compound	symmetry	theory	result
orthorhombic CoK2O3	Cmme	r²SCAN	conventional cell volume 434.9 Å³; number of formula units Z 4
orthorhombic Cd2SSe2TeZn2	Amm2	PBEsol	volume of the conventional unit cell 410.3 Å³; number of atoms in the cell 16
rhombohedral AgLu2O6Ta	R3	r2SCANh	unit cell volume (hexagonal axes, 30 atoms) 393.3 Å³; volume per atom 13.11 Å³
orthorhombic AgNb4Pd	Cmmm	MACE-MPA-0 (machine-learned potential)	volume of the conventional unit cell 209.5 Å³; number of atoms in the cell 12
tetragonal LaSm	P4/mmm	SevenNet-0 (machine-learned potential)	unit cell volume 71.17 Å³; number of formula units Z 1
In3GaTeSeS2	Pm	r²SCAN	volume of the conventional unit cell 215.7 Å³; number of formula units Z 1
tetragonal MgNOSc	P4/mmm	LDA	unit cell volume 40.52 Å³; number of atoms in the cell 4
rhombohedral MoW3	R-3m	PET-MAD-S 1.6 (machine-learned potential)	volume of the unit cell (hexagonal axes) 190.5 Å³; number of atoms in the cell 12
monoclinic Ag2GeHgS3Se	Cm	PET-OMat-S+D3(BJ) (machine-learned potential)	volume of the conventional unit cell 375.8 Å³; number of formula units Z 2; volume per atom 23.49 Å³
orthorhombic Ag7PtZn	Imm2	PBEsol	unit cell volume (18 atoms) 289.5 Å³
B2 AuZn	-	PBEsol	unit cell volume 30.78 Å³; number of formula units Z 1
trigonal F6K2Sn	P-31m	PBEsol	volume of the conventional unit cell 159.9 Å³; number of formula units Z 1; volume per atom 17.77 Å³
orthorhombic N2NbTa	Amm2	PBEsol	unit-cell volume (24 atoms) 255.6 Å³
rhombohedral As7Ga3InSb3	R3m	PBEsol	cell volume V (hexagonal axes) 1149 Å³; number of formula units Z 3
hexagonal La3Pt3Th4	P63mc	r²SCAN	cell volume 584.6 Å³; number of atoms in the cell 20
orthorhombic C2Mn2Sc	Fddd	SG4	unit-cell volume 417.2 Å³; number of formula units Z 8; volume per atom 10.43 Å³
orthorhombic Ga2Ir	Cmcm	r²SCAN	volume of the unit cell 550.8 Å³; number of formula units Z 12
tetragonal AgTaZr	P4/nmm	PBEsol	conventional cell volume 111.8 Å³; number of formula units Z 2; volume per atom 18.64 Å³
Heusler AlHfNi2	Fm-3m	r²SCAN	volume of the unit cell (Z = 4) 220.6 Å³
Ti2Ge	I4/mcm	r²SCAN	unit cell volume (Z = 4) 193.7 Å³
hexagonal HoPtZr	P-62m	r²SCAN	unit cell volume 202.9 Å³; number of formula units Z 3
triclinic Cu2Ga2STe3	P1	PBEsol	conventional cell volume (8 atoms) 196.1 Å³; volume per atom 24.51 Å³
cubic La4Pt3	I-43d	r²SCAN	volume of the unit cell 766.6 Å³; number of atoms in the cell 28; volume per atom 27.38 Å³
tetragonal MgSe4Y2	I-4	LDA	cell volume V 425.9 Å³; number of formula units Z 2